First-principles data

tetragonal AmCm(PO4)2 (I-4m2)
functional: DFT-r2SCAN
N_v at 300 K: 8.3e+20 cm^-3
energy separation to the next valence band of the same spin: 0.00 eV
energy distance to the opposite-spin VBM: 1.39 eV